Calculated properties

Crystal, Space group, Functional, Remark, Result
CeRhIn5, "P4/mmm, No. 123", GGA-PBE, -, unit cell volume (Z = 1) 168.2 Å³
hP16-WB3, -, r²SCAN, -, cell volume V 146.4 Å³; number of atoms in the cell 16; volume per atom 9.150 Å³
Cd3MgS3Se, "P3m1, No. 156", GGA-PBEsol, -, unit cell volume (8 atoms) 199.9 Å³
Y5Pb3, "P6_3/mcm, No. 193", "PET-OMat (a learned potential that was trained on PBE), at its own relaxed structure and not DFT's", -, volume of the unit cell (16 atoms) 473.3 Å³
Ba2Zn3Ge, "Fmmm, No. 69", r²SCAN, -, unit-cell volume 1346 Å³; number of atoms in the cell 48
L12 MnNi3, "Pm-3m, No. 221", MACE-MPA-0 (machine-learned potential), -, unit-cell volume (4 atoms) 45.77 Å³
TaNb2N3, "P-62c, No. 190", GGA-PBEsol, -, cell volume V (Z = 2) 134.7 Å³
ordered PdCd0.5Zn0.5, "P4/mmm, No. 123", r²SCAN, -, conventional cell volume (4 atoms) 61.56 Å³
Ge4Si, C2/m, r²SCAN, -, unit cell volume 444.4 Å³; number of atoms in the cell 20
InGa5AlSb7, "R3m, No. 160", r²SCAN, -, unit cell volume (hexagonal axes) 1252 Å³; number of atoms in the cell 42
Sr5Rh10Co4Si10, "Fmmm, No. 69", GGA-PBE, -, unit-cell volume 1934 Å³; number of formula units Z 4
Nb2Ti3Mo4, "P-3m1, No. 164", GGA-PBEsol, -, unit cell volume (9 atoms) 143.2 Å³
wurtzite InAs, "P6_3mc, No. 186", optB88-vdW, -, unit cell volume (Z = 2) 119.9 Å³
NbMnGa, "I4mm, No. 107", r²SCAN, doubtful: it relaxed to a cell whose proportions differ from the given one's by over 8%, unit cell volume 92.25 Å³; number of formula units Z 2
InGa3Al2P6, "P-4m2, No. 115", GGA-PBEsol, -, unit cell volume (12 atoms) 252.6 Å³
ScCuAl4Ge2, R-3m, HISS, -, unit cell volume (hexagonal axes) 425.7 Å³; number of atoms in the cell 24